Calculations on SrCaMgAsP (Cmc21, no. 36) with r²SCAN+D3(BJ)-ATM (remark: doubtful: it includes the strain energy of another functional's geometry) yield a mixing enthalpy with respect to Cmc21 SrCaMgP2 and Cmc21 SrCaMgAs2 of 0.783 meV per atom.